Simulation summary

phonons alone in PBEsol, at 300 K gives YKGe4 in No. 166 an electron mean free path at 300 K of 10.5 nm. phonons alone in r²SCAN, at 300 K predicts that Hg4Pt in No. 229 has an electron mean free path at 300 K of 18.1 nm. phonons alone in PBEsol, at 300 K gives Ti2CdC in P63/mmc an electron mean free path at 300 K of 8.3 nm. phonons alone in r²SCAN, at 300 K gives Nb2N in No. 58 an electron mean free path at 300 K of 5.1 nm. phonons alone in PBEsol, at 300 K predicts that Ni3In2S2 in R-3m has an electron mean free path at 300 K of 6.9 nm. phonons alone in PBEsol, at 300 K gives C15 Pt2Y an electron mean free path at 300 K of 3.4 nm. phonons alone in r²SCAN, at 300 K predicts that Cu2La2I in No. 194 has an electron mean free path at 300 K of 3.0 nm. phonons alone in PBEsol, at 300 K gives ZrScP2 in No. 166 an electron mean free path at 300 K of 7.3 nm.